rigid-ion Morse (force field) predicts that α-quartz germanium oxide has a unit cell volume (Z = 3) of 149.6 Å³.